Calculations on Ca 2p3/2 core electrons in CaV4O9 (calcium vanadium oxide) (No. 85) with r2SCAN+U yield a core-electron binding energy (CEBE) measured from the VB top of 347.48 eV.
Calculations on interstitial Bi (Bi_i) in bismuth thiophosphate (No. 73) with hybrid DFT (HSE06) (remark: From another starting structure this defect rearranged the whole cell, so a lower form exists, its energies are upper limits, and its levels may be wrong) yield a (3+/+) charge transition level above the VBM of 1.67 eV and a (3+/+) charge transition level below the CBM of 0.61 eV.
Calculations on a neutral Ge-on-As antisite (GeAs) (site 4 of 4) in a sheet of germanium diarsenide (simulation box of 48 atoms) with hybrid DFT (HSE06) yield an ionization potential of 5.34 eV.
With r2SCAN with spin–orbit coupling, we obtain for NaZnVF6 (sodium zinc vanadium fluoride) (No. 163) a spin-only magnetisation of 0.20 T.
With hybrid DFT (HSE06), we obtain for La2ZnPtO6 (R-3) a computed band gap of 3.45 eV.
Calculations on Rb3Sn2(SO4)2Cl3 (No. 12) with DFT (r2SCAN) yield a specific heat cv at 298 K of 0.440 J/g·K.
Calculations on Sr2YSbO6 (No. 14) (temp. 300 K) with DFT (r2SCAN) yield a phonon frequency below which 50% of the heat is carried for a grain size of 100 nm of 68 1/cm and a phonon frequency below which 90% of the heat is carried for a grain size of 100 nm of 228 1/cm.
With DFT (r2SCAN), we obtain for ordered Ga0.2Al0.8 (No. 166) a bulk modulus of 85 GPa.